| Compound | Symmetry | Functional | Unit cell volume [Å³] | Number of formula units Z |
|---|---|---|---|---|
| TiNaCs$_{2}$F$_{6}$ | Fm-3m | r²SCAN | 671.4 | 4 |
| Cu$_{3}$LaP$_{2}$ | C2/m | r²SCAN | 394.3 | 4 |